Task: estimate the r²SCAN result for Pr4OsTl (F-43m).
Answer: unit-cell volume (Z = 16) 2850 Å³

Task: estimate the GGA-PBEsol result for Sn3Y2 (Cmcm, no. 63).
Answer: conventional cell volume (20 atoms) 548.1 Å³

Q: What does r²SCAN give for Zn9Au2Sr (I4_1/amd, no. 141)?
A: The cell volume (48 atoms) is 802.1 Å³.

Q: What does PET-OMAD-S (machine-learned potential) give for SbGa2PAs2 (Cm, no. 8)?
A: The cell volume is 284.1 Å³ and the number of atoms in the cell is 12.

Q: What does r²SCAN give for rock-salt yttrium monoantimonide (Fm-3m, no. 225)?
A: The unit cell volume (Z = 4) is 239.4 Å³.

Task: estimate the PBE0 result for CsSbF6 (caesium hexafluoroantimonate) (R-3, no. 148).
Answer: unit cell volume (hexagonal axes, Z = 3) 704.4 Å³ and volume per atom 29.35 Å³

Task: estimate the GGA-PBEsol result for IrHo (Pm-3m, no. 221).
Answer: unit cell volume (2 atoms) 37.94 Å³ and volume per atom 18.97 Å³

Task: estimate the GGA-PBEsol result for GeWO5 (Pm, no. 6).
Answer: cell volume 158.9 Å³ and number of atoms in the cell 14

Task: estimate the r2SCAN+rVV10 result for CdCs2S2 (Ibam, no. 72).
Answer: cell volume 684.6 Å³, number of formula units Z 4 and volume per atom 34.23 Å³

Q: What does CHGNet 0.3.0 (machine-learned potential) give for AlFeLa2O6 (R-3, no. 148)?
A: The unit cell volume (hexagonal axes, 30 atoms) is 354.6 Å³ and the volume per atom is 11.82 Å³.

Q: What does PET-OMAD-S (machine-learned potential) give for Sn2TeS (P4/mmm, no. 123)?
A: The volume of the unit cell is 111.0 Å³ and the number of atoms in the cell is 4.

Task: estimate the r²SCAN result for Ni4Co5V3 (C2/m, no. 12).
Answer: unit cell volume (24 atoms) 262.8 Å³